Tb3Os (#62)
functional: r2SCAN
Tb 5d PDOS at EF (states/eV/Tb atom): 0.61
Os 5d PDOS at EF (states/eV/Os atom): 0.27

CoNi5As (P4/mmm)
functional: r2SCAN
As 4p orbital occupancy per atom: 3.9
EF-referenced center of mass of the occupied As 4p partial DOS: -5.21 eV

ordered inverse spinel magnesium orthostannate (#91), mobile holes (h⁺)
functional: r2SCAN+SOC
thermopower at 300 K for a doping level of 1e+18 cm⁻³: 687 μV/K
thermopower at 300 K for a doping level of 1e+19 cm⁻³: 489 μV/K
thermopower at 300 K for a doping level of 1e+20 cm⁻³: 293 μV/K
thermopower at 300 K for a doping level of 1e+21 cm⁻³: 118 μV/K

L12-ordered Fe3Pt, Au incorporated on the Pt sublattice, substituted fraction x = 1/8
functional: BEEF-vdW
DOS near EF (about ±0.4 eV): 1.065 states/eV per atom
spin polarization P close to the Fermi level: -61.48 %
total spin magnetic moment of the cell: 67.81 μB
largest local spin magnetic moment μ_spin: 2.739 μB

ZnMn(CO3)2 (R-3)
functional: r2SCAN+U
density-of-states mass of conduction electrons: 1.6 m₀
CB effective density of states at 300 K: 5.3e+19 per cm³
gap to the next-higher conduction band in the same spin channel: 0.36 eV
effective mass (holes): 6.2 m₀
hole density-of-states effective mass: 12 m₀
effective density of states in the valence band at 300 K: 1e+21 per cm³

Sr2MgRuO6 (#12)
functional: r2SCAN
heat of formation: -2.38 eV atom⁻¹

Cs2IrCl2F4 (#139)
functional: r2SCAN+rVV10
average volume per atom: 22.1 Å^3/atom

tetragonal Bi2O2Se (101)/hexagonal TlInS2 (0001) junction
functional: r2SCAN+rVV10
work of separation: 0.560 J/m2
d_min (film–substrate): 2.59 Å
interfacial dipole: -0.487 eV

NaCdIn2 (#63)
functional: r2SCAN
ρλ figure of merit along the worst transport axis: 29.0 ×10⁻¹⁶ Ω m²

Nb2RhAu2 (#71)
functional: r2SCAN
ρλ figure of merit along the worst transport axis: 22.7 ×10⁻¹⁶ Ω m²

MgZn5Ga6 (#10)
functional: r2SCAN
interband imaginary permittivity ε″ at 0.5 eV: 121
interband imaginary permittivity ε″ at 0.75 eV: 53
interband imaginary permittivity ε″ at 1 eV: 44
interband imaginary permittivity ε″ at 1.25 eV: 37
interband imaginary permittivity ε″ at 1.5 eV: 37
interband imaginary permittivity ε″ at 2 eV: 27

Co7Al3 (#12)
functional: r2SCAN
formation energy of the most stable exchange antisite pair: 0.02 eV

NaTl2SbCl6 (#14)
functional: r2SCAN+rVV10
Na-site Vzz: 0.157 ×10²¹ V/m²
EFG asymmetry parameter η at the Na site: 0.95
absolute value of the nuclear quadrupole coupling constant of sodium: 0.395 MHz
frequency of the uppermost Na NQR line: 0.225 MHz
Tl-site Vzz: -3.29 ×10²¹ V/m²
EFG asymmetry parameter η at the Tl site: 0.44

V6Mo5Ge (#71)
functional: r2SCAN
average net Bader charge per V atom: 0.69 e
average net Bader charge per Mo atom: -0.62 e
average net Bader charge per Ge atom: -1.04 e

bixbyite indium oxide, As interstitial migration, 3+ charge state
functional: RPA+ on HSE06's orbitals
remark: this method missed its lab check
E_mig for diffusion in three dimensions: 1.63 eV

Ba2Mg3Cu2 (C2/m)
functional: r2SCAN
Ba 5d PDOS at EF (states/eV/Ba atom): 1.06
Cu 3d PDOS at EF (states/eV/Cu atom): 0.067

aluminum nitride (AlN) (#148)
functional: r2SCAN
bulk modulus B0: 177 GPa
observed: AlN (wurtzite, P63mc): bulk modulus 210 GPa (300 K)

Se3S (P1)
functional: RPA@r2SCAN
remark: doubtful: it includes the strain energy of another functional's geometry
enthalpy of mixing ΔH_mix with respect to pure C2221 selenium and C2221 sulfur: 7.782 meV per atom

boron monoselenide (BSe) (#166)
functional: r2SCAN+rVV10
rigidity modulus: 40.1 GPa
tensile modulus: 95.5 GPa
Poisson's coefficient ν: 0.19
calculated density: 4.59 g cm⁻³
incompressibility K: 30.7 GPa
universal anisotropy index A^U: 9.8

Sc3FeO6 (#36)
functional: GW (G0W0 from r2SCAN)
remark: not the ground state
median energy of optical transitions: 9.648 eV

Ni2Zn3Ge (Fd-3m)
functional: r2SCAN
bulk modulus B0: 141 GPa

Ta3Be2B4 (#12)
functional: r2SCAN
ρλ figure of merit along the worst transport axis: 14.2 ×10⁻¹⁶ Ω m²

(310)-oriented Bi2GeO5 surface (#36)
functional: r2SCAN
E_vac − E_VBM: 6.40 eV

InSn3Bi (#11)
functional: r2SCAN+rVV10
elastic stiffness constant C11: 63.1 GPa
elastic stiffness constant C12: 32.7 GPa
elastic stiffness constant C13: 47.1 GPa
elastic stiffness constant C22: 65.8 GPa
elastic stiffness constant C23: 44.6 GPa
elastic stiffness constant C33: 51.1 GPa